DFT results

| crystal | space group | case | method | result |
|---|---|---|---|---|
| SrCe2O4 | Fd-3m | - | r²SCAN | density 5.42 g/cm³; energy above competing phases 43 meV/atom; cohesive energy 6.43 eV/atom |
| trigonal NaCuCdS2 | P3m1, #156 | at a pressure of 6 GPa | DSH | calculated smallest direct gap 2.220 eV |
| MgCd2SeSTe | Cm | +3% biaxial strain in the (001) plane, other dimensions held | HSE06 | lowest optical phonon at the zone centre (negative if imaginary) 52.50 cm⁻¹ |
| orthorhombic Ta2NbPt3 | Pmma, #51 | - | r²SCAN | interband ε2 (3 eV) 14; interband ε2 (5 eV) 13 |